Computed values

r2SCAN gives tetragonal Ag₂SeO₄ [#121] a silver 4d occupation number per atom of 9.9, an occupied Ag 4d band center relative to the valence band maximum of -2.35 eV, a selenium 4p occupation number per atom of 1.4, an occupied Se 4p band center relative to the valence band maximum of -7.28 eV, an oxygen 2p occupation number per atom of 4.9 and an occupied O 2p band center relative to the valence band maximum of -4.33 eV.

r2SCAN+rVV10 gives monoclinic Cu(NH₃)₂Br [#15] a K0 of 16 GPa.

r2SCAN predicts that ZrPdGe [Pnma] has an rms vibrational amplitude of Ge in the a direction at 298 K of 0.069 Å, an rms displacement u_rms of Ge along [010] at T = 298 K of 0.065 Å and a u_rms of Ge along c at 298 K of 0.069 Å.

r2SCAN predicts that YWN3 [C2/c] has an atomic volume of 15.2 Å³/atom.

PBEsol predicts that T′-Nd₂CuO₄ has a ΔEf of -2.64 eV per atom.

r2SCAN+rVV10 gives tetragonal Y₅Sb₄P [#139] a nearest-neighbour Y–P distance of 2.82 Å and a nearest-neighbour Y–Sb distance of 3.01 Å.

an optimally tuned hybrid (PBE-based) predicts that monoclinic Cu₂B₂Se₃S [#5] has a tuned fraction of short-range exact exchange of 25.5 % and a Wannier function spread (tuning orbital) of 4.04 Å².

r2SCAN gives orthorhombic Co₂Ge [#62] a C44 of 105 GPa, a C55 of 69.4 GPa and a C66 of 85.7 GPa.